According to r²SCAN+U, Na2FeAlSi4O12 (space group C2) has a mean combined spin moment of each Fe atom and the polarization it induces of 5 μ_B.

At the r²SCAN+U+rVV10 level, Ta₂VF₁₂ (space group P1̄) shows a mean combined spin moment of each V atom and the polarization it induces of 3 μ_B.

At the r²SCAN level, CoCrS3 (space group P21/m) shows a mean combined spin moment of each Cr atom and the polarization it induces of 3 μ_B.

According to r²SCAN, ScV₂O₄ (space group I4₁/amd) has a mean combined spin moment of each V atom and the polarization it induces of 2.36 μ_B.

According to r²SCAN+U+rVV10, Ni2MnCl6 (space group C2/m) has a mean combined spin moment of each Ni atom and the polarization it induces of 2 μ_B and a mean combined spin moment of each Mn atom and the polarization it induces of 5 μ_B.

According to r²SCAN+U, SrDy₂CuO₅ (space group Pnma) has a mean combined spin moment of each Cu atom and the polarization it induces of 1 μ_B.

At the r²SCAN+U level, Nd2Co(SO4)2(TeO3)2 (space group P-1) shows a mean combined spin moment of each Co atom and the polarization it induces of 3 μ_B.

According to r²SCAN, Na₅OsO₆ (space group C2/m) has a mean combined spin moment of each Os atom and the polarization it induces of 1 μ_B.

At the r²SCAN+U level, RbFeF4 (space group P4/mmm) shows a mean combined spin moment of each Fe atom and the polarization it induces of 5 μ_B.

According to r²SCAN+U, CoFeSbO₆ (space group P3̄1c) has a mean combined spin moment of each Co atom and the polarization it induces of 1 μ_B and a mean combined spin moment of each Fe atom and the polarization it induces of 5 μ_B.

According to r²SCAN, NbVMn4 (space group F-43m) has a mean combined spin moment of each V atom and the polarization it induces of 2.13 μ_B and a mean combined spin moment of each Mn atom and the polarization it induces of 2.37 μ_B.

At the r²SCAN level, NbCoP (space group Pnma) shows a mean combined spin moment of each Co atom and the polarization it induces of 0.76 μ_B.

At the r²SCAN level, CaRuIrGa₂ (space group P4/nmm) shows a mean combined spin moment of each Ru atom and the polarization it induces of 0.92 μ_B.

At the r²SCAN level, SrAgZn2F8 (space group I-4) shows a mean combined spin moment of each Ag atom and the polarization it induces of 1 μ_B.

According to r²SCAN+U, EuAu₂Si₂ (space group I4/mmm) has a mean combined spin moment of each Eu atom and the polarization it induces of 7.04 μ_B.

At the r²SCAN+U level, Y₂NiPtO₆ (space group P2₁/c) shows a mean combined spin moment of each Ni atom and the polarization it induces of 2 μ_B.